DFT results

compound & symmetry & theory & result \\
\hline
Ge2 La1 Pt1 & No. 63 & r2SCAN & root-mean-square displacement of La along one axis at 298 K 0.081 Å; root-mean-square displacement of Pt along one axis at 298 K 0.078 Å; root-mean-square displacement of Ge along one axis at 298 K 0.090 Å \\
Tb2Cu(SO4)2(TeO3)2 & P-1 & r2SCAN & root-mean-square displacement of Tb along one axis at 298 K 0.078 Å; root-mean-square displacement of Cu along one axis at 298 K 0.085 Å; root-mean-square displacement of Te along one axis at 298 K 0.080 Å; root-mean-square displacement of S along one axis at 298 K 0.081 Å; root-mean-square displacement of O along one axis at 298 K 0.105 Å \\